Simulation summary

With r2SCAN + spin-orbit coupling, we obtain for electrons in HoBi2O4Br [P4/mmm] a thermopower S with 1e+18 carriers/cm³ at 600 K of -432 uV/K, a thermopower S with 1e+19 carriers/cm³ at 600 K of -240 uV/K and a thermopower S with 1e+20 carriers/cm³ at 600 K of -86 uV/K.
Calculations on Ra4SeS3 [Cmmm, #65] with r2SCAN + spin-orbit coupling yield a r2SCAN Eg w/ SOC of 2.50 eV.
Calculations on Ni substituting for Ag in Hf2AgCu [P4mm] (1 in 8) with r2SCAN+rVV10 yield a substitution energy E_sub of -0.28 eV.
With r2SCAN, we obtain for Sr2Mg16In [R3m, #160] a main component Vzz of the EFG tensor at In of -4.46 ×10²¹ V/m², an indium electric field gradient (EFG) asymmetry parameter of 0.00, a magnitude of e²qQ/h at the In site of 83.2 MHz and an In NQR frequency ν_NQR (highest line) of 13.9 MHz.
With r2SCAN, we obtain for TiCoSi [Pnma] (at 8 GPa) a longest Si bond length in the first coordination shell of 2.588 angstrom and a volume strain εV of -3.711 %.
Calculations on Ca_{Dy} in Na3DyCl6 [P2_1/c, #14] with r2SCAN+rVV10 with HSE06 band edges (remark: further charges may be stable; 4f levels left out) yield a (0/-) level relative to the valence band maximum of 1.89 eV and a (0/-) level's depth below the conduction band minimum of 4.88 eV.
With HSE06, we obtain for a random alloy of InP0.889Sb0.111 [F-43m] a theoretical energy gap including spin-orbit interaction of 1.08 eV, a theoretical bandgap bowing coefficient b of 1.50 eV and a SOC-corrected bandgap bowing parameter of 1.72 eV.
Calculations on interstitial H in InGa3As3P [Pmn21] with r2SCAN+rVV10, against HSE06's band edges yield a depth of the donor charge transition level from the CBM of 0.64 eV, an acceptor ionization energy of 0.73 eV, a deepest defect level measured from the nearest band edge of 0.64 eV and a ΔE_form(H_i, q = +1) at the VBM of 1.35 eV.
Calculations on Tl2TeS3 [Pnma, #62] with r2SCAN+rVV10 yield a first-neighbor distance r(Te–S) of 2.38 angstrom and a first-neighbor distance r(Tl–S) of 3.06 angstrom.
Calculations on SrCaLa2Pt [P4/mmm, #123] with r2SCAN yield a perceptual lightness L* of 79, an a* value of 3, a CIELAB b* of 9 and a C* (CIELAB color) of 9.
With PBEsol, we obtain for Na2TiAs2 [Ibam, #72] a bulk modulus B of 29 GPa.
With rVV10, we obtain for YLu2F3Br6 [C2/m] (+1% uniaxial strain along [001]) a strain energy of 0.307 meV atom⁻¹ and a σ_uniaxial (tensile > 0) of 0.358 GPa.
Calculations on Tl2CuAsCl6 [Fm-3m, #225] with r2SCAN yield a convex hull distance ΔE_hull of 28 meV atom⁻¹, an energy of cohesion of 2.79 eV atom⁻¹, a calculated density of 5.13 g/cm³ and a formation energy with SOC of -0.874 eV atom⁻¹.
With r2SCAN, we obtain for Zr6Cu16Al7 [Fm-3m, #225] a formation energy from the elements of -0.39 eV atom⁻¹.
Calculations on Hf2Mn3Ge [P63/mmc] with r2SCAN yield a size of the spin moment per hafnium atom with spin-orbit interaction included of 0.34 Bohr magnetons and a size of the spin moment per manganese atom with spin-orbit interaction included of 3.13 Bohr magnetons.
With r2SCAN, we obtain for Ba3WO5Cl2 [Cmcm, #63] a formation energy from the elements of -2.97 eV atom⁻¹.
Calculations on Ba4Hg3In [I4/mmm] with r2SCAN yield a maximum ρλ over the transport axes of 21.9 ×10⁻¹⁶ Ω m².
With r2SCAN, we obtain for K2Tl2Al3Si3O12Cl [P23, #195] a bulk modulus B of 87 GPa.
Calculations on NiTi4(PO4)6 [R-3, #148] with r2SCAN+U yield a 1D u_rms(Ni) at 0 K of 0.043 angstrom, a 1D u_rms(Ti) at 0 K of 0.038 angstrom, a 1D u_rms(P) at 0 K of 0.039 angstrom and a 1D u_rms(O) at 0 K of 0.059 angstrom.
With r2SCAN, we obtain for TlPO4 [Cmcm] (at 300 K) a frequency below which phonons contribute 50% of κL in 100 nm grains of 64 1/cm and a frequency below which phonons contribute 90% of κL in 100 nm grains of 223 1/cm.
With DD-RSH-CAM, we obtain for Li_{i} in sodium tetrahydroborate [P4_2/nmc, #137] (remark: further charges may be stable) a (+/0) level relative to the valence band maximum of 7.80 eV and a (+/0) level's depth below the conduction band minimum of 2.14 eV.
With r2SCAN, we obtain for Mg4RhPdGe2 [P-6m2, #187] a main component Vzz of the EFG tensor at Rh of 2.97 ×10²¹ V/m², a rhodium electric field gradient (EFG) asymmetry parameter of 0.00, a main component Vzz of the EFG tensor at Pd of 5.21 ×10²¹ V/m², a palladium electric field gradient (EFG) asymmetry parameter of 0.00, a magnitude of e²qQ/h at the Pd site of 83.1 MHz and a Pd NQR frequency ν_NQR (highest line) of 24.9 MHz.
Calculations on the (011) facet of CaAg2 [Imma, #74] with the study of adsorption in BEEF-vdW (on RPBE's structures) yield a BEEF-vdW error estimate for E_ads(O) of 0.39 eV, a BEEF-vdW ensemble spread in ΔE_ads(OOH) of 0.40 eV and a standard deviation of E_ads(O) − E_ads(OOH) over the BEEF-vdW ensemble of 0.25 eV.
With r2SCAN, we obtain for the (111) facet of CmPt2 [Fd-3m, #227] (terminated by half a layer of Pt over Cm) an azimuthally averaged tensile surface stress of 1.9 N/m.
Calculations on double perovskite Ca2InSbO6 with r2SCAN yield a 1D u_rms(Ca) at 0 K of 0.048 angstrom, a 1D u_rms(In) at 0 K of 0.032 angstrom, a 1D u_rms(Sb) at 0 K of 0.028 angstrom and a 1D u_rms(O) at 0 K of 0.057 angstrom.
Calculations on Co3Ir2 [P2/c, #13] with r2SCAN yield an average partial charge on cobalt by Bader partitioning of 0.26 e and an average partial charge on iridium by Bader partitioning of -0.40 e.
Calculations on In(110) (I4/mmm) on a Nb2Se(001) (C2/m) substrate, coincidence cell 2 with r2SCAN+rVV10 yield an ideal work of separation (W_sep) of 0.948 J m-2, a shortest interfacial contact distance of 2.87 angstrom and a work function of In minus that of Nb2Se of 0.367 eV.
With r2SCAN+U, we obtain for the (100) facet of Ni2Mn3O8 [C2/m, #12] (terminated by Ni over 4 O) an outward displacement of the outermost Ni atoms relative to the slab centre of -0.41 angstrom.
With r2SCAN + spin-orbit coupling, we obtain for holes in BaSn2S3 [P2_1/m, #11] a thermopower S with 1e+18 carriers/cm³ at 600 K of 559 uV/K, a thermopower S with 1e+19 carriers/cm³ at 600 K of 362 uV/K and a thermopower S with 1e+20 carriers/cm³ at 600 K of 173 uV/K.
With r2SCAN, we obtain for PdGeF6 [R-3, #148] a phonon free energy Fph(50 K) of 57 meV atom⁻¹, a phonon free energy Fph(100 K) of 55 meV atom⁻¹, a phonon free energy Fph(200 K) of 44 meV atom⁻¹, a phonon free energy Fph(298 K) of 25 meV atom⁻¹, a phonon free energy Fph(600 K) of -72 meV atom⁻¹ and a phonon free energy Fph(1000 K) of -257 meV atom⁻¹.
With r2SCAN, we obtain for the (001) facet of BaVO3Cl [Pnma, #62] (terminated by O over BaO2) a theoretical band gap energy at the crystal face of 2.52 eV.
Calculations on Li4DySc3Se8 [R-3m, #166] with HSE06 (remark: 4f levels left out) yield a theoretical band gap Eg of 2.09 eV.